Calculated properties

hexagonal gadolinium oxysulfide (P-3m1, no. 164) | WC (remark: other calculations of this phase find no net moment) | net moment 14.0 μB/formula unit